(101)-oriented Mg₄Ag₃ surface (space group I4/mmm), a half-occupied layer of Ag termination above Ag and Mg | r²SCAN | vertical relaxation of surface silver (negative towards the centre of the slab) -0.21 Å
Mn₅Fe (space group Cm) | HSEsol | electronic DOS in a window of about ±0.2 eV centered on the Fermi energy 0.812 states/eV per atom